DFT results

crystal & symmetry & system & functional & remark & result \\
\hline
Ca$_3$Ti$_5$O$_{12}$ & R-3c & - & r2SCAN+U & - & volume 12.5 Å³ per atom \\
Zr$_6$RuSi$_2$ & P-62m & - & HSE06 & without LO-TO splitting & highest zone-center phonon 314 cm⁻¹ \\
ordered HfTa$_{0.5}$Nb$_{0.5}$C$_2$ & P2/m & - & r²SCAN & - & bulk modulus 287 GPa \\
P-copper tungsten sulfide & - & electrons in the conduction band & r2SCAN+SOC & - & highest power factor over relaxation time (300 K) 8.8 ×10¹⁰ W/(m K² s); highest power factor over relaxation time (600 K) 23 ×10¹⁰ W/(m K² s); highest power factor over relaxation time (900 K) 33 ×10¹⁰ W/(m K² s) \\
AgLaPd$_2$Al$_2$ & P-3m1 & - & PBEsol & - & volume 18.9 Å³ per atom \\
RaBiBS$_4$ & C2/m & - & r2SCAN+rVV10 & - & energy above hull 0.0 meV/atom; cohesive energy 4.36 eV/atom; density 5.29 g/cm³; formation energy with spin-orbit coupling -1.059 eV/atom \\
C$_{26}$H$_{48}$Cl$_2$P$_2$Pd & P1 & - & r2SCAN+rVV10 & - & bulk modulus 12 GPa \\
Ti$_2$VMo$_2$ & R-3m & - & r²SCAN & - & site moments (Ti) 0.30 μB; site moments (V) -0.29 μB; site moments (Mo) 0.05 μB \\
PrNiO3 & R-3c & - & r²SCAN & - & Curie temperature without 4f moments 418 K; mean field temperature without 4f moments 741 K; Curie Weiss temperature without 4f moments 741 K; magnon bandwidth 1040 meV \\
SrGaTaO$_5$ & C2/c & Ti at the Ta position, in the growth regime where the defect forms most readily & r2SCAN with HSE06 band edges & - & formation energy with Fermi level in mid gap 0.47 eV \\
ZrRuAs & P-62m & - & PBEsol & - & volume 16.1 Å³ per atom \\
LiNiC3O6 & P-31m & - & the spin-polarised Bethe-Salpeter equation (on G0W0's levels from HSE06) & - & energy of the lowest d-d exciton by the Bethe-Salpeter equation 1.20 eV \\
(NH4)2Pd(C2O4)2·2H2O & P21/c & - & HSE06 & - & calculated least direct gap 4.36 eV; calculated band gap with spin-orbit coupling 4.31 eV \\
AuInSTe & R3m & - & optB88-vdW & - & volume 30.4 Å³ per atom \\
CuAlS$_2$ (copper aluminium disulphide) & P6$_3$/mmc & - & RPA@r2SCAN & - & formation energy -1.01 eV per atom \\
Al2CTe & I-42d & - & mTASK & - & electron effective mass 0.27 electron masses \\
In2SnSe & I-42d & 119Sn Mössbauer spectrum & r2SCAN+rVV10 & - & isomer shift against CaSnO3 or SnO2 (Sn) 1.95 mm/s; quadrupole splitting (Sn) 0.07 mm/s; field gradient Vzz (Sn) -0.80 ×10²¹ V/m²; field gradient's asymmetry (Sn) 0.00 \\
FeNbTe$_2$ & Pmna & - & r2SCAN+rVV10 & - & states at Fermi level with spin-orbit coupling 0.39 per eV per atom \\
TiVW2N2 & Imm2 & - & vdW-DF3-opt2 & - & volume 11.5 Å³ per atom \\
12R-Mn$_{3}$CeBa$_{4}$O$_{12}$ & - & - & r2SCAN+U & - & largest spin moment within a sphere 2.55 μB \\
1T-platinum disulphide & - & - & r2SCAN+rVV10 & - & bulk modulus 50 GPa \\
LiSr6Ca4Cr6O26 & P-3 & (0001) surface & r²SCAN & - & surface energy 0.56 J/m² \\
Cs3CrS3 & Cmce & - & r2SCAN+rVV10 & - & energy above hull 0.0 meV/atom; cohesive energy 3.44 eV/atom; density 3.85 g/cm³ \\
TiIrGa$_2$ & Cmcm & - & r²SCAN & - & reflectance (450 nm) 51 %; reflectance (550 nm) 49 %; reflectance (633 nm) 55 %; reflectance (650 nm) 56 % \\
SrCaPI & R3m & neutral P vacancy, 28-atom cell, μ$_i$ = μ$_i$(pure element) & r²SCAN & - & formation energy 4.40 eV \\
ordered In$_{0.5}$Ga$_{0.5}$BN$_2$ & Amm2 & uniaxially strained by +3.6% along [010] & r2SCAN+D3(BJ)-ATM & without LO-TO splitting & highest zone-center phonon 934 cm⁻¹ \\
FeNi$_3$ & Imm2 & - & r²SCAN & - & field gradient Vzz (Fe) -2.60 ×10²¹ V/m²; field gradient's asymmetry (Fe) 0.18 \\
Pd$_2$AgGa$_8$ & C2/m & - & r²SCAN & - & reflectance (450 nm) 73 %; reflectance (550 nm) 73 %; reflectance (633 nm) 73 %; reflectance (650 nm) 72 % \\
V$_4$N$_2$PAs & P-6m2 & - & PBEsol & - & lattice constant a 3.018 Å; lattice constant c 11.18 Å; density 6.362 g/cm³; mean distance to the nearest neighbour 2.128 Å \\
MgSb$_2$Se$_4$ & R-3m & - & a learned potential, harmonic, on a structure that the potential relaxed and DFT didn't & - & lowest optical phonon at Γ (negative if imaginary) by a learned potential 38 cm⁻¹; highest phonon at Γ without the LO shift by a learned potential 261 cm⁻¹; lowest phonon among the waves that double the cell (negative if imaginary) by a learned potential 19 cm⁻¹; most imaginary phonon (negative, or 0 if there is none) by a learned potential 0 cm⁻¹; top of the phonon spectrum by a learned potential 289 cm⁻¹; mean phonon frequency by a learned potential 126 cm⁻¹ \\
AlGa$_2$NAs$_2$ & Imm2 & uniaxially strained by +2.25% along [100], zero transverse strain & PBEsol & - & lowest optical phonon at the zone centre (negative if imaginary) 66.92 cm⁻¹ \\
CaAl2Si2 & P-3m1 & - & r2SCAN+SOC & The undoped crystal's own electrons and holes change the coefficient by 10 μV/K or more up to 10²⁰ per cm³ at 300 K, up to 10²⁰ at 600 K and up to 10²¹ at 900 K, and the second set's often at heavier doping and lower temperature too. Those values, of which some even have their sign reversed, hang on the overlap, and on giving electrons and holes the same relaxation time. r2SCAN can close a real gap. HSE06 gives these bands no gap & undoped Seebeck coefficient with scattering by density of states (300 K) -30 μV/K; undoped Seebeck coefficient with scattering by density of states (600 K) -37 μV/K; undoped Seebeck coefficient with scattering by density of states (900 K) -43 μV/K \\